crystal; space group; case; method; remark; result
intermetallic MgTaPd2; P4/mmm, no. 123; -; r²SCAN; -; "elastic constant (C11) 263 GPa; elastic constant (C12) 77.5 GPa; elastic constant (C13) 114 GPa; elastic constant (C33) 191 GPa; elastic constant (C44) 93.1 GPa; elastic constant (C66) 39.9 GPa"
ScSb3Te6; R-3m, no. 166; for T = 300 K; r2SCAN+rVV10; -; "median free path (heat carriers) 35 nm; median speed (heat carriers) 1.6 km/s; median lifetime (heat carriers) 23 ps"
BaAgCuS2; Cmme; -; r²SCAN; -; bulk modulus 56 GPa
intermetallic Zr2Fe3Sn; P6_3/mmc, no. 194; -; r²SCAN; -; "unscreened plasma energy of free electrons 2.70 eV; least unscreened plasma energy over polarisations 2.55 eV; lowest plasmon 16.80 eV; plasmonic quality −ε1/ε2 at 633 nm 0.16; sunlight absorbed by an opaque piece 42 %; daylight through a 10 nm film 23 %"
barium lanthanum zinc oxide BaLa2ZnO5; I4/mcm, no. 140; substitutional N impurity at the O site (NO), crystallographic site 16l, atomic coordinates 0.15, 0.65, 0.37; r2SCAN with HSE06 band edges; further charges may be stable; emission width at 300 K (electron capture at charge 0) 0.58 eV
intermetallic CaPd6Sn6; Immm, no. 71; -; r²SCAN; -; "interband ε2 (0.5 eV) 79; interband ε2 (0.75 eV) 46; interband ε2 (1 eV) 33; interband ε2 (1.25 eV) 30; interband ε2 (1.5 eV) 28; interband ε2 (2 eV) 21"
Lu2O4(010) slab; C2/m, no. 12; outermost layer LuO2, subsurface LuO2, from the bulk band edges; HSE06; -; surface ionization energy 5.71 eV
AgNiC2O6(110) slab; C2/c, no. 15; outermost layer half a layer of O, subsurface half a layer of O and C; r2SCAN+U; -; surface energy 0.45 J/m²
TlGaO2; Ima2; -; r²SCAN; -; "hole mass (along a) 0.99 m_e; hole mass (along c) 1.6 m_e; hole mass (along b) 4.9 m_e"
Y2Ni7; P63/mmc; -; r²SCAN; -; formation energy -0.33 eV per atom
potassium niobium sulfide KNbS4; C2/c, no. 15; -; r2SCAN+rVV10; -; "elastic constant (C44) 19.2 GPa; elastic constant (C55) 13.5 GPa; elastic constant (C66) 3.5 GPa; elastic constant (C15) -2.3 GPa; elastic constant (C25) 1.6 GPa; elastic constant (C35) -3.5 GPa"
C7H6BrNO; P2_12_12_1, no. 19; -; HSE06; -; "calculated least direct gap 4.01 eV; calculated band gap with spin-orbit coupling 3.84 eV"
cesium thorium selenide Cs4ThSe4; C2/m, no. 12; -; r2SCAN+rVV10; -; "mean Bader charge (Cs) 0.75 e; mean Bader charge (Th) 2.26 e; mean Bader charge (Se) -1.31 e"
scandium nickel arsenide Sc5Ni2As; I4/mcm, no. 140; -; r²SCAN; -; "width of hyperbolic range 0.00 eV; mean interband ε2 from 800 to 2500 nm 41"
film of MAX-phase V2GaC(0001) on orthorhombic GeAsSe(001); -; -; r2SCAN+rVV10; this method failed a lab check: work of separation; work of separation 2.34 J/m²
lithium osmium oxide Li7OsO6; P1, no. 1; -; HSE06; -; calculated band gap 2.83 eV
intermetallic CaLa2Sn5; Cmcm, no. 63; -; r²SCAN; -; "plasma frequency 2.21 eV; rms Fermi velocity 3.40 ×10⁵ m/s; resistivity times mean free path 37.5 ×10⁻¹⁶ Ω m²; lowest plasma frequency 2.18 eV; highest plasma frequency 2.23 eV; resistivity times mean free path along best axis 37.0 ×10⁻¹⁶ Ω m²"
Ca3BC17; Amm2, no. 38; spin-orbit: if heavy; r2SCAN with the coupling to phonons; -; Sommerfeld coefficient γ in r2SCAN, with any correction for spin-orbit coupling 19.77 mJ/(mol K²)
Au2O7Se2; Pba2, no. 32; interstitial Cu atom (Cu_{i}), Δμ from equilibrium with the host's decomposition products; r2SCAN+rVV10 with HSE06 band edges; further charges may be stable; formation energy with Fermi level in mid gap 1.68 eV
ordered Ba0.5Sr0.5Au; P4/mmm, no. 123; -; r²SCAN; -; "permittivity at 633 nm (ε1) -3.1; permittivity at 633 nm (ε2) 5.7"
cobalt aluminum silicide Co2AlSi3; Pn-3m, no. 224; -; GAM; -; bulk modulus 191 GPa
intermetallic La3Pd3Au2; P-62m, no. 189; -; r²SCAN; -; "mean Bader charge (La) 1.56 e; mean Bader charge (Pd) -0.80 e; mean Bader charge (Au) -1.13 e"
Pd3P4S2; P21/c; -; HSE06+D3; -; formation energy -0.56 eV per atom
intermetallic LaNiCu4; P-6m2, no. 187; -; r²SCAN; -; phonon energy below which half of the resistivity at 77 K lies 12 meV